First-principles data

Formula & Space group & Functional & Valence-band spin splitting Δv [meV] & Coefficient α of the SOC-induced valence-band spin splitting [eV Å] & Spin splitting ΔCB [meV] & Conduction band spin splitting parameter αc [eV Å] \\
\hline
In2ZrF6 & C2/m & r2SCAN + spin-orbit coupling & 0.00 & 0.00 & 0.00 & 0.00 \\